{"formula": "Ru2VO4F2", "sg": "Pc", "xc": "r²SCAN+U", "remark": "the magnetic order is undecided", "magnetic moment per atom [μB per atom]": 0.0}
{"formula": "Na4LiH5", "sg": "Immm", "xc": "r2SCAN meta-GGA", "magnetic moment per atom [μB per atom]": 0.0}
{"formula": "uranium monoarsenide", "sg": "Pm-3m", "xc": "r2SCAN meta-GGA", "magnetic moment per atom [μB per atom]": 1.5}
{"formula": "NaLiNbCl6", "sg": "P-31c", "xc": "r²SCAN+rVV10", "magnetic moment per atom [μB per atom]": 0.1}
{"formula": "HfVSnS6", "sg": "Cm", "xc": "r²SCAN+rVV10", "magnetic moment per atom [μB per atom]": 0.1}
{"formula": "MgVRu2", "sg": "Fm-3m", "xc": "r2SCAN meta-GGA", "magnetic moment per atom [μB per atom]": 0.0}
{"formula": "Ni5Ge", "sg": "C2/m", "case": "-1% biaxial strain in the (100) plane", "xc": "r2SCAN meta-GGA", "magnetic moment per atom [μB per atom]": 0.3}
{"formula": "Co7In", "sg": "Fm-3m", "xc": "rSCAN", "magnetic moment per atom [μB per atom]": 1.5}
{"formula": "Ce3ThPu2P6", "sg": "C2/m", "xc": "r2SCAN meta-GGA", "magnetic moment per atom [μB per atom]": 0.0}
{"formula": "NbCo4Ga3", "sg": "R-3m", "xc": "r2SCAN meta-GGA", "magnetic moment per atom [μB per atom]": 0.3}
{"formula": "Ba2SrAlSi2", "sg": "Ibam", "xc": "r2SCAN meta-GGA", "magnetic moment per atom [μB per atom]": 0.2}
{"formula": "Ta3Mn2Ru", "sg": "P4/mmm", "xc": "r2SCAN meta-GGA", "magnetic moment per atom [μB per atom]": 0.0}